{"formula": "chalcopyrite AgAlS2", "sg": "I-42d, #122", "xc": "HSE06", "cell volume [Å³]": 342.6, "number of formula units Z": 4}
{"formula": "Bi2ScO4F", "sg": "C2/m, #12", "xc": "SevenNet-l3i5 (machine-learned potential)", "volume of the unit cell [Å³]": 223.6, "number of formula units Z": 2}